First-principles data

GGA-PBEsol predicts that tetragonal Ga4N2AsSb [P-4m2] has a unit cell volume of 140.8 Å³, a number of formula units Z of 1 and a volume per atom of 17.60 Å³. vdW-DF-cx gives tetragonal Bi4AgAu [P4/mmm] a unit cell volume of 174.9 Å³ and a number of atoms in the cell of 6. r²SCAN gives tetragonal AlBAs2 [P-4m2] a unit cell volume (Z = 2) of 144.3 Å³ and a volume per atom of 18.04 Å³. LDA gives Pu3Ga [Pm-3m] (remark: not the ground state) a unit cell volume of 82.63 Å³ and a number of formula units Z of 1. GGA-PBEsol predicts that orthorhombic PbSrBr3Cl [Pmm2] has a unit cell volume of 187.3 Å³ and a number of atoms in the cell of 6. r²SCAN predicts that orthorhombic OsCoCe [Imma] has a unit cell volume (12 atoms) of 202.8 Å³. GGA-PBEsol gives tetragonal SMoO6 [P4212] a unit cell volume of 216.9 Å³ and a number of formula units Z of 2. r²SCAN predicts that TiSiO4 [Cmmm] has a unit cell volume (Z = 2) of 109.1 Å³ and a volume per atom of 9.090 Å³.